DFT results

r²SCAN predicts that osmium-189 Mössbauer spectra of cubic CeOs₄As₁₂ [Im-3] has a δ(Os) relative to the ¹⁸⁹Ir source of 0.46 mm/s.

r²SCAN gives osmium-189 Mössbauer spectra of trigonal NaAcOsO₆ [P312] a δ(Os) relative to the ¹⁸⁹Ir source of -2.80 mm/s.

r²SCAN gives the 189Os Mössbauer spectrum of CsOsIrP2 [I-4m2] a δ(Os) relative to the ¹⁸⁹Ir source of 0.42 mm/s.

r²SCAN predicts that osmium-189 Mössbauer spectra of rhombohedral Pu₂Os₃Si [R-3m] has a δ(Os) relative to the ¹⁸⁹Ir source of -0.84 mm/s.

r²SCAN gives osmium-189 Mössbauer spectra of cubic TaFeOsAl [F-43m] a δ(Os) relative to the ¹⁸⁹Ir source of -0.59 mm/s and an Os quadrupole coupling constant of 0.00 mm/s.

r²SCAN gives osmium-189 Mössbauer spectra of tetragonal AcOsAl₄Si₂ [P4/mmm] a δ(Os) relative to the ¹⁸⁹Ir source of -0.65 mm/s.

r²SCAN gives the 189Os Mössbauer spectrum of Rb3OsO4(OH)2 [P21/m] a δ(Os) relative to the ¹⁸⁹Ir source of -2.00 mm/s.

r2SCAN+rVV10 predicts that osmium-189 Mössbauer spectra of monoclinic La₄OsBr₄ [C2/c] has a δ(Os) relative to the ¹⁸⁹Ir source of -1.82 mm/s.

r2SCAN+rVV10 predicts that osmium-189 Mössbauer spectra of orthorhombic RbOsCl₂F₆ [Pmmn] has a δ(Os) relative to the ¹⁸⁹Ir source of 0.20 mm/s.